| Compound | Symmetry | Theory | CIE L* | Colour parameter a* | Yellowness (b*) | Chroma (C*ab) |
|---|---|---|---|---|---|---|
| CeFe2Si2 | I4/mmm | DFT (r2SCAN) | 74 | 0.00 | 3 | 3 |
| La3Pd6Ag2 | Im-3m | DFT (r2SCAN) | 77 | 2 | 3 | 4 |
| PtAgIn4 | P4/mmm, #123 | DFT (r2SCAN) | 84 | -1 | -10 | 10 |
| La2AgAu | Pmc21, #26 | DFT (r2SCAN) | 80 | 1 | 15 | 15 |
| La6Mg23Ir | Fm-3m, #225 | DFT (r2SCAN) | 87 | -1 | 7 | 7 |
| Y2Ag2Al3 | Cmcm, #63 | DFT (r2SCAN) | 77 | -3 | 8 | 9 |
| mercury(II) selenide | Pm-3n, #223 | r2SCAN+rVV10 | 55 | 9 | -2 | 9 |
| AcFeCoB2 | I-4m2, #119 | DFT (r2SCAN) | 72 | 3 | 5 | 6 |